Calculated properties

- C49 TiSi2 (Cmcm), at 300 K: r²SCAN median speed of heat-carrying phonons along the lowest-κ direction 3.3 km/s, median lifetime of heat-carrying phonons along the direction of lowest thermal conductivity 9.5 ps
- Cr(BF<sub>4</sub>)<sub>2</sub> (C2/c), at 300 K: r2SCAN+U median velocity of phonons carrying heat along the best-conducting direction 1.8 km/s, median lifetime of the phonons responsible for heat conduction along the easiest heat-flow direction 1.7 ps
- BiSiTe<sub>3</sub> (P-31m), at 300 K: r2SCAN+rVV10 median velocity of phonons carrying heat along the best-conducting direction 1.1 km/s, median lifetime of the phonons responsible for heat conduction along the easiest heat-flow direction 28 ps
- Ca<sub>2</sub>BN<sub>2</sub>F (Pnma), at 300 K: r²SCAN median speed of heat-carrying phonons along the lowest-κ direction 2.1 km/s, median lifetime of heat-carrying phonons along the direction of lowest thermal conductivity 4.8 ps
- CaAs<sub>2</sub>O<sub>6</sub> (P6<sub>3</sub>/mcm), at 600 K: r²SCAN median speed of heat-carrying phonons along the lowest-κ direction 2.6 km/s, median lifetime of heat-carrying phonons along the direction of lowest thermal conductivity 6.3 ps
- Ta<sub>2</sub>O<sub>5</sub> (C2/m), at 600 K: r²SCAN median speed of heat-carrying phonons along the lowest-κ direction 2.9 km/s, median lifetime of heat-carrying phonons along the direction of lowest thermal conductivity 2.2 ps
- KEuPdO<sub>3</sub> (C2/m), at 300 K: r²SCAN median velocity of phonons carrying heat along the best-conducting direction 2.4 km/s, median lifetime of the phonons responsible for heat conduction along the easiest heat-flow direction 7.5 ps
- KErO<sub>2</sub> (R-3m), at 600 K: r²SCAN median speed of heat-carrying phonons along the lowest-κ direction 2.2 km/s, median lifetime of heat-carrying phonons along the direction of lowest thermal conductivity 7.3 ps
- AgCrTeO<sub>6</sub> (Cc), at 300 K: r²SCAN median speed of heat-carrying phonons along the lowest-κ direction 1.7 km/s, median lifetime of heat-carrying phonons along the direction of lowest thermal conductivity 14 ps
- aluminum chloride (AlCl3) (C2/m), at T = 600 K: r2SCAN+rVV10 median velocity of phonons carrying heat along the best-conducting direction 2.5 km/s, median lifetime of the phonons responsible for heat conduction along the easiest heat-flow direction 3.8 ps
- Ca(SCN)<sub>2</sub> (C2/c), at 300 K: r²SCAN κ-weighted median phonon speed 2.7 km/s, τ<sub>median</sub> of heat-conducting phonons 3.0 ps
- PbAs<sub>2</sub>O<sub>6</sub> (P-31m), at 300 K: r²SCAN median speed of heat-carrying phonons along the lowest-κ direction 2.5 km/s, median lifetime of heat-carrying phonons along the direction of lowest thermal conductivity 15 ps
- orthorhombic SiP<sub>2</sub> (Pbam), at 300 K: r2SCAN+rVV10 median velocity of phonons carrying heat along the best-conducting direction 3.2 km/s, median lifetime of the phonons responsible for heat conduction along the easiest heat-flow direction 29 ps
- Mg2Ga2Se3S2 (P-3m1), at 300 K: r2SCAN+rVV10 median velocity of phonons carrying heat along the best-conducting direction 2.0 km/s, median lifetime of the phonons responsible for heat conduction along the easiest heat-flow direction 21 ps
- Ce<sub>2</sub>(CN<sub>2</sub>)N<sub>2</sub> (P-3m1), at 300 K: r²SCAN κ-weighted median phonon speed 2.9 km/s